First-principles data

r2SCAN+U+rVV10 gives MnBr2 in #164 a mean Bader basin volume (Mn) of 12.2 Å³ and a mean Bader basin volume (Br) of 34.2 Å³. r2SCAN meta-GGA predicts that Ga2Zn6Y in #123 has a mean Bader basin volume (Y) of 16.5 Å³, a mean Bader basin volume (Zn) of 15.1 Å³ and a mean Bader basin volume (Ga) of 19.7 Å³. r2SCAN meta-GGA predicts that IrCo2Zr6 in #71 has a mean Bader basin volume (Zr) of 16.9 Å³, a mean Bader basin volume (Co) of 19.1 Å³ and a mean Bader basin volume (Ir) of 30.8 Å³. r2SCAN+rVV10 predicts that SrP4 in #14 has a mean Bader basin volume (Sr) of 20.4 Å³ and a mean Bader basin volume (P) of 26.2 Å³. r2SCAN+rVV10 gives Pt4CaBa2Sb3 in #115 a mean Bader basin volume (Ba) of 25.7 Å³, a mean Bader basin volume (Ca) of 13.3 Å³, a mean Bader basin volume (Pt) of 26.8 Å³ and a mean Bader basin volume (Sb) of 23.9 Å³. r2SCAN meta-GGA predicts that ordered CoSb0.5As0.5 in #59 has a mean Bader basin volume (Co) of 11.5 Å³, a mean Bader basin volume (Sb) of 20.3 Å³ and a mean Bader basin volume (As) of 16.9 Å³. r2SCAN meta-GGA gives AuAgCu2 in #225 a mean Bader basin volume (Cu) of 11.5 Å³, a mean Bader basin volume (Ag) of 15.7 Å³ and a mean Bader basin volume (Au) of 19.1 Å³. r2SCAN meta-GGA predicts that W2EuTlO8 in #15 has a mean Bader basin volume (Tl) of 25.8 Å³, a mean Bader basin volume (Eu) of 14.7 Å³, a mean Bader basin volume (W) of 9.2 Å³ and a mean Bader basin volume (O) of 13.2 Å³. r2SCAN+rVV10 predicts that BaSrNiGe in R3m has a mean Bader basin volume (Ba) of 40.7 Å³, a mean Bader basin volume (Sr) of 39.6 Å³, a mean Bader basin volume (Ni) of 21.5 Å³ and a mean Bader basin volume (Ge) of 30.5 Å³. r2SCAN meta-GGA predicts that shortite Na2Ca2C3O9 has a mean Bader basin volume (Na) of 8.2 Å³, a mean Bader basin volume (Ca) of 11.4 Å³, a mean Bader basin volume (C) of 3.3 Å³ and a mean Bader basin volume (O) of 15.1 Å³. r2SCAN meta-GGA predicts that Bi4Mg(P2O7)4 in P1 has a mean Bader basin volume (Bi) of 16.7 Å³, a mean Bader basin volume (Mg) of 5.0 Å³, a mean Bader basin volume (P) of 2.9 Å³ and a mean Bader basin volume (O) of 16.7 Å³. r2SCAN+rVV10 gives SiBiP in #7 a mean Bader basin volume (Si) of 12.6 Å³, a mean Bader basin volume (Bi) of 33.6 Å³ and a mean Bader basin volume (P) of 28.4 Å³.